Calculated properties

Experiment gives Na2S (Fm-3m) a = 6.526 Å (antifluorite) and a density of 1.856 g/cm³ (293 K).
Q: What does r²SCAN give for antifluorite Na<sub>2</sub>S [Fm-3m]?
A: The lattice constant a is 6.491 Å, the density is 1.895 g/cm³, the mean distance to the nearest neighbour is 2.811 Å and the mean distance from S to its 8 nearest neighbours is 2.811 Å.

Q: What does MACE-MPA-0 (machine-learned potential) give for Cu<sub>2</sub>GeS<sub>2</sub>Se [Imm2] (under biaxial strain of +1% in the (001) plane, other dimensions fixed)?
A: The lowest optical phonon at the zone centre (negative if imaginary) is 67.09 cm⁻¹.

Task: estimate the r²SCAN result for LuRu<sub>3</sub>O<sub>9</sub> [P2<sub>1</sub>/m].
Answer: calculated band gap 0.39 eV

Q: What does r2SCAN+rVV10 with HSE06 band edges give for Tb on Au's site in K3Au3Sb2 [R-3m]?
A: The unpaired electrons outside 4f shells (charge +2) is 0.00 and the unpaired electrons outside 4f shells (charge +1) is 1.